| Formula | Space group | Theory | Remark | Magnetic moment [μB per formula unit] |
|---|---|---|---|---|
| Mo2MnB2 | P4/mbm | r²SCAN | - | 0.00 |
| GeMn₂ | #194 | PBEsol+SOC | other calculations of this phase find no net moment | 4.07 |
| Ba₄Mo₁₄N₂₁ | #174 | r²SCAN | - | 0.00 |
| Sr2LuS3 | P-3m1 | r²SCAN | - | 0.00 |
| LiGaO₂ (lithium gallium oxide) | #122 | r²SCAN | - | 0.00 |
| FePt₃ | #139 | PBEsol | not the ground state | 0.00 |
| O₆Ru₂Si | #162 | PBEsol+SOC | another spin order may be lower | 0.97 |
| BaNi2Cu3 | P6/mmm | r²SCAN | - | 0.00 |
| Br₂Ca₂S | #62 | r2SCAN+rVV10 | - | 0.00 |
| NbTe₄Zr | #12 | r2SCAN+rVV10 | - | 0.00 |
| Si₂TiW₃ | #153 | r²SCAN | - | 0.00 |
| AlB₃Ga₂ | #164 | r²SCAN | - | 0.00 |
| CdCl₆V₂ | #12 | HISS | not the ground state | 6.00 |
| pyrolusite (manganese dioxide) | - | PBEsol | - | 0.00 |
| FLa₃N₄Si | #62 | r2SCANh | - | 0.00 |
| Na₃O₆RuTl₂ | #12 | r²SCAN | - | 1.06 |
| NaNdO₂ | #141 | PBEsol | other calculations of this phase find no net moment | 3.0 |
| Co2Pt2Ni3 | C2/m | r²SCAN | - | 6.99 |
| In₂Pa₂Se₅ | #64 | r2SCAN+rVV10 | - | 0.00 |
| BiCa₂NbO₆ | #14 | r²SCAN | - | 0.00 |
| Fe₃B (triiron boride) | #121 | LDA | - | 4.58 |
| MnAl (manganese aluminum) | #63 | LDA | another spin order may be lower | 2.38 |
| ClMoO₄Yb | #12 | r²SCAN | - | 1.00 |
| As₃Ga₄Sb | #17 | r2SCAN+rVV10 | - | 0.00 |
| CoF₄Sn | #140 | r2SCAN+U+rVV10 | - | 0.00 |
| O₄TiV | #119 | AM05 | - | 0.97 |
| MnBr₂ (manganese dibromide) | #164 | r2SCAN0 | in its own antiferromagnetic order | 0.00 |
| tetragonal perovskite potassium manganese trifluoride | #140 | LDA+U | not the ground state | 5.0 |
| Co₄GeLa₂Sb₃ | #115 | revTPSS | another spin order may be lower | 1.78 |
| Cr₃Fe₂O₁₂ | #60 | r2SCAN+U | - | 0.00 |
| FeNi₂Te₃ | #167 | r2SCAN+rVV10 | another spin order may be lower | 2.39 |
| BaMnO₅Y₂ | #140 | r²SCAN | - | 0.00 |